Simulation summary

According to DFT (r2SCAN), brownmillerite Ca2FeAlO5 has a volume of the conventional unit cell (36 atoms) of 430.9 Å³.
According to HSE06+D3, Mo17SiS36 (P-6m2) has a volume of the conventional unit cell (Z = 1) of 902.3 Å³.
At the AM05 level, Sr2ZrTiO6 (P4/mmm) shows a volume of the conventional unit cell of 131.0 Å³ and a number of formula units Z of 1.
At the DFT-PBE level, Pb3SnTi2O9 (Pmm2) shows a volume of the conventional unit cell (15 atoms) of 219.2 Å³.
According to DFT (r2SCAN), ordered MgGe2TeS0.5Se1.5 (Cm) has a volume of the conventional unit cell (24 atoms) of 577.1 Å³.
According to DFT (r2SCAN), perovskite TlCrO3 has a volume of the conventional unit cell of 221.0 Å³ and a number of atoms in the cell of 20.
According to AM05, CdInAsS (R3m) has a volume of the conventional unit cell (hexagonal axes, Z = 3) of 322.1 Å³.
At the PET-OMat-S (machine-learned potential) level, Mg2Mn2N (P4/mmm) (remark: not the ground state) shows a volume of the conventional unit cell (Z = 1) of 70.87 Å³.
According to SevenNet-l3i5+D3(BJ) (machine-learned potential), Sn2PtS4Se2 (C2/m) has a volume of the conventional unit cell of 388.7 Å³ and a number of formula units Z of 2.
According to r2SCAN+U, Na3CuFe2O6 (C2/m) has a volume of the conventional unit cell of 250.3 Å³ and a number of formula units Z of 2.
At the r2SCAN+D3(BJ) level, P (P2/m) shows a volume of the conventional unit cell of 79.66 Å³ and a number of atoms in the cell of 4.
According to DFT-PBEsol, CsSbWO6 (Imma) has a volume of the conventional unit cell of 549.5 Å³ and a number of formula units Z of 4.
At the DFT (r2SCAN) level, LaSn (Cmcm) shows a volume of the conventional unit cell (Z = 4) of 258.3 Å³ and a volume per atom of 32.29 Å³.
At the MACE-MPA-0 (machine-learned potential) level, BaSrAl4Te4Se4 (C222) shows a volume of the conventional unit cell of 917.6 Å³ and a number of atoms in the cell of 28.
At the DFT-PBEsol level, Al5GaN6 (P31m) shows a volume of the conventional unit cell (12 atoms) of 127.3 Å³.
According to DFT-PBE, CdHg4S5 (I-4m2) has a volume of the conventional unit cell of 536.8 Å³ and a number of formula units Z of 2.
According to DFT (LDA), monoclinic Ga2S3 (Cc) has a volume of the conventional unit cell (20 atoms) of 413.2 Å³.
According to DFT-PBE, MnNiPt (Pnma) has a volume of the conventional unit cell of 159.1 Å³ and a number of atoms in the cell of 12.
According to DFT (r2SCAN), SbAlF6 (R-3) has a volume of the conventional unit cell (hexagonal axes) of 319.9 Å³ and a number of formula units Z of 3.
According to DFT (r2SCAN), Fe5Co6Al (Immm) has a volume of the conventional unit cell (24 atoms) of 275.0 Å³ and a volume per atom of 11.46 Å³.
According to optPBE-vdW, Rh3CoGa2 (P2/m) has a volume of the conventional unit cell (Z = 1) of 82.21 Å³.
At the PET-MAD-S 1.6 (machine-learned potential) level, Ir5Rh4 (I4/mmm) shows a volume of the conventional unit cell of 252.3 Å³ and a number of formula units Z of 2.
At the DFT (LDA) level, La3FeSb (P4mm) shows a volume of the conventional unit cell of 132.9 Å³ and a number of formula units Z of 1.
According to DFT (r2SCAN), TiSn2 (Fddd) has a volume of the conventional unit cell of 1076 Å³, a number of atoms in the cell of 48 and a volume per atom of 22.42 Å³.
According to DFT-PBEsol, Ta2CN (P3m1) has a volume of the conventional unit cell of 53.09 Å³ and a number of atoms in the cell of 4.
At the DFT (r2SCAN) level, Sr2NiGa5Si (Cmcm) shows a volume of the conventional unit cell of 725.0 Å³, a number of formula units Z of 4 and a volume per atom of 20.14 Å³.
At the DFT (r2SCAN) level, ZrSnO4 (I-4m2) shows a volume of the conventional unit cell (12 atoms) of 169.5 Å³.
According to r2SCAN+U, Rb3LiMn2ScF11 (P4/nmm) has a volume of the conventional unit cell of 514.4 Å³ and a number of atoms in the cell of 36.
According to DFT-PBEsol, RbKNaF3 (Imm2) has a volume of the conventional unit cell of 228.2 Å³, a number of atoms in the cell of 12 and a volume per atom of 19.01 Å³.
According to DFT (r2SCAN), NbAuSn2 (Amm2) has a volume of the conventional unit cell of 510.0 Å³ and a number of formula units Z of 6.
According to DFT-PBEsol, SrCaCd4Sb4 (P-3m1) has a volume of the conventional unit cell of 288.0 Å³ and a number of formula units Z of 1.
At the DFT-PBEsol level, Zn3SSe2 (Cmc21) shows a volume of the conventional unit cell of 510.3 Å³ and a number of atoms in the cell of 24.